DFT results

Sr2LuNbO6 double perovskite by r2SCAN+D3(BJ) → formation energy from the elements -3.5 eV per atom
RbNaH2Cl4 [#97] by rSCAN → average volume per atom 23 A^3/atom
LaPt [#63] by DFT (r2SCAN) → λ_e-ph 0.45, relative contribution of the three lowest phonon branches to λ 41 %, SC transition temperature (Tc) 0.35 K, superconducting critical temperature T_c (anisotropic calculation) 0.37 K, superconducting transition temperature from the McMillan formula 0.40 K, Allen–Dynes T_c 0.41 K
P-6m2 MoC(10-11) on P-3m1 MgO2H2(0001) by r2SCAN+rVV10 (remark: this method failed a lab check: work of separation) → work of separation per unit area 0.73 J m-2
ordered InTe0.5S0.5 [#31] by rMS-RPBEl (remark: doubtful: the k-points may have missed a band edge, or a crossing of bands) → effective mass of electrons 0.25 m_0
TmCoGe2 [Cmcm], (001) surface, no spin by DFT (r2SCAN) → surface energy γ 1.2 J m-2
BaGa4Sb2O12 [#87], at 300 K by DFT (r2SCAN) → lattice thermal conductivity 5.6 W m-1 K-1, lattice thermal conductivity without isotope scattering 5.6 W m-1 K-1, lattice thermal conductivity at a grain size of 100 nm 3.8 W m-1 K-1, lattice heat diffusivity 2.2 mm²/s, ρc_v 2.55 MJ/(m³ K), anharmonic phonon linewidth as a percentage of phonon frequency (weighted by heat capacity) 1.6
BeBPS [#160], temperature: 300 by hybrid DFT (HSE06) → c-axis lattice thermal conductivity at 300 K from the Boltzmann transport equation with HSE06 195.33 W m-1 K-1
monolayer SnSe stacked on monolayer BiOI by HSE06 with r2SCAN's spin-orbit shift (remark: unreliable, as it has next to no gap) → calculated band gap E_g of BiOI 2.015 eV, calculated band gap E_g of SnSe 1.510 eV
MoSi2-type Ti2Pd [#139], -2.25% uniaxial strain along [100], other dimensions held by hybrid DFT (HSE06) → electronic density of states near the Fermi level (within about 0.2 eV) 0.471 states/eV per atom, Fermi velocity averaged over the Fermi surface 5.652 10⁵ m/s, strain energy 7.214 meV/atom, σ (uniaxial, tension positive) -6.372 GPa
Ti2Sn3O10 [#35] by DFT (r2SCAN) → effective mass of electrons 2.10 m_0
ZrMnCoGe [#216], on the lattice of TiMnCoGe by DFT (LDA) (remark: doubtful: the gap is so narrow that the bands may be crossed or inverted) → calculated E_g 0.1 eV
SrMnN2 [#14], at 600 K by DFT (r2SCAN) → cutoff frequency for 50% of the phonon heat transport in 100 nm grains 61 cm-1, cutoff frequency for 90% of the phonon heat transport in 100 nm grains 256 cm-1
tilasite (CaMg(AsO4)F), Mo-on-As substitution, in the growth that favours it most by r2SCAN with HSE06 band edges → E_form at the VBM (q = +1) -3.29 eV, E_form at the VBM (q = 0) 1.25 eV, E_form at the VBM (q = -1) 7.24 eV
Ti5SiMo2Ru4 [#139] by DFT-PBEsol → average volume per atom 14 A^3/atom
W2Cr3B4 [#14] by DFT (r2SCAN) → electric field gradient V_zz at W 11.1 ×10²¹ V/m², asymmetry parameter η of the W EFG tensor 0.32
CaLaAsTe [#160] by r2SCAN+rVV10 and r2SCAN → maximum thickness-shear electromechanical coupling coefficient k² 0.3 %, max. e31,f (clamped film) 0.17 C/m2, maximum piezoelectric energy-harvesting figure of merit (FOM) 0.18 GPa
ScAgGe [#189] by HSE06 + SOC → thermopower S (undoped, a direction, 300 K) -15 uV/K, thermopower S (undoped, a direction, 600 K) 11 uV/K, thermopower S (undoped, a direction, 900 K) 29 uV/K, thermoelectric power of the undoped crystal parallel to the c axis at 300 K -25 uV/K, thermoelectric power of the undoped crystal parallel to the c axis at 600 K -19 uV/K, thermoelectric power of the undoped crystal parallel to the c axis at 900 K -6 uV/K
WSi7C8 [#156] by PET-OMat-S (machine-learned potential) → formation energy from the elements -0.1 eV per atom
HfFeRuSn [#216] by DFT (r2SCAN) → ΔE_hull 101 meV/atom, cohesion energy 5.49 eV per atom, D_calc 11.96 g/cm^3, DFT+SOC formation energy -0.343 eV per atom
V6AlP [#200] by DFT (r2SCAN) → interband part of Im ε(ω) at a photon energy of 0.5 eV 97, interband part of Im ε(ω) at a photon energy of 0.75 eV 54, interband part of Im ε(ω) at a photon energy of 1 eV 48, interband part of Im ε(ω) at a photon energy of 1.25 eV 43, interband part of Im ε(ω) at a photon energy of 1.5 eV 31, interband part of Im ε(ω) at a photon energy of 2 eV 31
tetragonal Y2BiO2 (101)/orthorhombic AlGaN2 (100) [wurtzite (11-20)] by r2SCAN+rVV10 (remark: this method failed a lab check: work of separation) → work of separation per unit area 1.78 J m-2
L12 TaRh3, -3.6% uniaxial strain along [110], other dimensions held by DFT (LDA) → lowest optical-branch frequency at the BZ center (negative for an imaginary mode) 136.8 cm-1
Sr2CdSi [Amm2] by DFT (LDA) (remark: doubtful: it includes the strain energy of another functional's geometry) → formation energy from the elements -0.3 eV per atom